DFT (PBEsol) predicts that Sr$_3$PtP$_4$ in Immm has a volume of the unit cell (16 atoms) of 377.1 Å³. hybrid DFT (HSE06) predicts that PdSi in P4/nmm has a unit-cell volume (4 atoms) of 56.25 Å³. DFT (PBEsol) gives AgIn in R$\bar{3}$m a cell volume V (hexagonal axes, 6 atoms) of 120.5 Å³. HSEsol predicts that NaSb in P2$_1$/c has a cell volume (16 atoms) of 464.3 Å³ and a volume per atom of 29.02 Å³. PBE+D3(BJ) gives ZrPtSe$_4$ in P$\bar{3}$m1 a unit cell volume (Z = 1) of 133.5 Å³. DFT (r2SCAN) gives PdAs$_2$ in Pnnm a unit cell volume of 113.0 Å³ and a number of atoms in the cell of 6. DFT (PBE) predicts that HgMgSeTe in R3m has a unit cell volume (hexagonal axes) of 382.8 Å³, a number of formula units Z of 3 and a volume per atom of 31.90 Å³. DFT (r2SCAN) gives Sn$_2$B$_2$O$_5$ in P1 a cell volume V of 351.5 Å³ and a number of atoms in the cell of 27. DFT (PBEsol) predicts that RuNi$_2$Ge$_3$ in P4/mmm has a cell volume V (6 atoms) of 77.31 Å³. DFT (r2SCAN) gives Bf-TiB a unit cell volume of 84.64 Å³ and a number of atoms in the cell of 8. hybrid DFT (HSE06) predicts that Cd$_3$Pt$_2$Au in P4/mmm has a cell volume of 106.1 Å³, a number of formula units Z of 1 and a volume per atom of 17.68 Å³. DFT (PBE) predicts that AlBSb2 in R3m has a unit cell volume (hexagonal axes) of 289.6 Å³ and a number of atoms in the cell of 12. DFT-LDA predicts that AsSbSe$_2$Te in R3m has a unit cell volume (hexagonal axes) of 371.9 Å³ and a number of atoms in the cell of 15. DFT (r2SCAN) gives Sr$_3$In in Pnma a unit cell volume of 719.7 Å³ and a number of atoms in the cell of 16. r²SCAN+rVV10 predicts that Hg$_2$NiPdS$_4$ in P$\bar{1}$ has a unit cell volume (Z = 1) of 161.0 Å³. PBE+U predicts that K$_2$Co$_3$SnF$_{12}$ in R$\bar{3}$m has a unit cell volume (hexagonal axes, 54 atoms) of 918.0 Å³ and a volume per atom of 17.00 Å³.